First-principles data

Task: estimate the r²SCAN result for a-W0.68Ti0.17Al0.15 (remark: a learned potential made the glass; some cells are partly ordered; this method failed its lab check).
Answer: total thermal conductivity (600 K) 9.65 W/(m K)

Task: estimate the r²SCAN result for a-Zr0.54Cu0.28Al0.18 (remark: a learned potential made the glass; this method failed its lab check).
Answer: total thermal conductivity (600 K) 8.87 W/(m K)

Q: What does r²SCAN give for non-crystalline Zr0.58Pd0.08N0.34 (remark: a learned potential made the glass; some cells are partly ordered; this method failed its lab check)?
A: The total thermal conductivity (100 K) is 1.29 W/(m K), the total thermal conductivity (150 K) is 1.82 W/(m K), the total thermal conductivity (200 K) is 2.32 W/(m K), the total thermal conductivity (250 K) is 2.82 W/(m K), the total thermal conductivity (400 K) is 4.30 W/(m K) and the total thermal conductivity (500 K) is 5.30 W/(m K).

Q: What does r²SCAN give for a-Cu0.46Zr0.46Al0.08 (remark: a learned potential made the glass; this method failed its lab check)?
A: The total thermal conductivity (600 K) is 9.30 W/(m K).

Q: What does r²SCAN give for a-Ta0.4Ti0.36Si0.24 (remark: a learned potential made the glass; this method failed its lab check)?
A: The total thermal conductivity (600 K) is 8.09 W/(m K).

Q: What does r²SCAN give for non-crystalline Ta0.62Nb0.06B0.26N0.06 (remark: a learned potential made the glass; this method failed its lab check)?
A: The total thermal conductivity (100 K) is 1.64 W/(m K), the total thermal conductivity (150 K) is 2.32 W/(m K), the total thermal conductivity (200 K) is 2.99 W/(m K), the total thermal conductivity (250 K) is 3.65 W/(m K), the total thermal conductivity (400 K) is 5.65 W/(m K) and the total thermal conductivity (500 K) is 6.99 W/(m K).

Task: estimate the r²SCAN result for a-Ni0.44Pt0.31P0.25 (remark: a learned potential made the glass; this method failed its lab check).
Answer: total thermal conductivity (100 K) 2.11 W/(m K), total thermal conductivity (150 K) 3.01 W/(m K), total thermal conductivity (200 K) 3.85 W/(m K), total thermal conductivity (250 K) 4.67 W/(m K), total thermal conductivity (400 K) 7.04 W/(m K) and total thermal conductivity (500 K) 8.65 W/(m K)